At the DFT-r2SCAN level, Sm2ReC2 in Pnma shows a Re εr at 633 nm wavelength of 4.5 and an imaginary permittivity ε″ at 633 nm of 14.

At the DFT-r2SCAN level, Bi2WHf6 in P-62m shows a Re εr at 633 nm wavelength of 2.4 and an imaginary permittivity ε″ at 633 nm of 21.

At the DFT-r2SCAN level, PtZnSb in F-43m shows a Re εr at 633 nm wavelength of -2.0 and an imaginary permittivity ε″ at 633 nm of 9.7.

According to DFT-r2SCAN, Ca2Pd5Sn in I4mm has a Re εr at 633 nm wavelength of -8.0 and an imaginary permittivity ε″ at 633 nm of 18.